r2SCAN+rVV10 gives Be3SbF9 in R3, rhombohedral a cell volume (hexagonal axes) of 519.1 Å³, a number of formula units Z of 3 and a volume per atom of 13.31 Å³.
r2SCAN gives Zn3Ni4Mn in I4/mmm, tetragonal a cell volume of 187.8 Å³ and a number of atoms in the cell of 16.
r2SCAN+U predicts that Mn2CaBa4O9 in P321, trigonal has a cell volume of 729.1 Å³, a number of atoms in the cell of 48 and a volume per atom of 15.19 Å³.
r2SCAN gives ZrSi2C3 in I-4m2, tetragonal a cell volume (12 atoms) of 147.0 Å³.